## SrCeTi2O6 [I-42m]
r2SCAN+U results
real part of the dielectric constant at a wavelength of 633 nm: 3.3
ε″(633 nm): 0.40

## Gd3YO6 [R-3]
DFT (r2SCAN) results
Néel transition temperature: 5.1 K
mean-field transition temperature T_MF: 11 K
Curie–Weiss θ: -17 K
bandwidth of the spin-wave dispersion: 0.90 meV
maximum magnon velocity: 0.29 km s⁻¹
lowest spin-wave speed c_min: 0.17 km s⁻¹